First-principles data

With DFT (r2SCAN), we obtain for Co$_3$Th [R$\bar{3}$m] an energy above hull (E$_{hull}$) of 54 meV/atom, a cohesive energy (E$_{coh}$) of 5.07 eV atom⁻¹, a ρ of 11.23 g cm⁻³ and a formation energy E$_f$ calculated with spin–orbit coupling (SOC) of -0.057 eV atom⁻¹.

Calculations on the point defect N$_{Se}$ in PdSe (palladium(II) selenide) [P4$_2$/mbc] (site 8g at 0.4 0.9 0.25) with r2SCAN with HSE06 band edges yield a (+1/0) level relative to the valence band maximum of 0.53 eV, a (+1/0) level's depth below the conduction band minimum of 0.39 eV, a (0/-1) level relative to the valence band maximum of 0.66 eV and a (0/-1) level's depth below the conduction band minimum of 0.26 eV.

Calculations on Cu$_3$Al(100) deposited on Ni$_3$P(101) with r2SCAN+rVV10 yield a W$_{sep}$ of 3.24 J m⁻², a minimum atom–atom distance between film and substrate of 2.28 angstrom and a contact potential of -0.0697 eV.

Calculations on Ni$_6$MnMo [P4/mmm] with DFT (r2SCAN) yield a Mn quadrupolar coupling constant C$_Q$ (absolute value) of 4.06 MHz and a highest ν$_{NQR}$(Mn) of 1.22 MHz.

Calculations on Sc2HfC2 [R-3m] with DFT (r2SCAN) yield a Sc 3d PDOS at E$_F$ (states/eV/Sc atom) of 0.61, a Hf 5d PDOS at E$_F$ (states/eV/Hf atom) of 0.31 and a C 2p PDOS at E$_F$ (states/eV/C atom) of 0.069.

Calculations on La4Si2Sb [I-42d] with DFT (r2SCAN) yield a zz component of the Sb electric-field-gradient tensor in its principal axis system of 7.18 ×10²¹ V/m², a Sb-site field-gradient asymmetry parameter of 0.00, a Sb quadrupolar coupling constant C$_Q$ (absolute value) of 94.3 MHz and a highest ν$_{NQR}$(Sb) of 28.3 MHz.

Calculations on CdRb$_2$P$_2$S$_6$ [P2$_1$/c] with r2SCAN+rVV10 yield a sulfur 3p band centre (filled states only, valence band top at zero) of -1.97 eV.

With r2SCAN with HSE06 band edges, we obtain for interstitial As in zinc-blende GaAs [F-43m] a (+2/+1) level relative to the valence band maximum of 0.02 eV, a (+2/+1) level's depth below the conduction band minimum of 1.33 eV, a (0/-1) level relative to the valence band maximum of 1.02 eV and a (0/-1) level's depth below the conduction band minimum of 0.33 eV.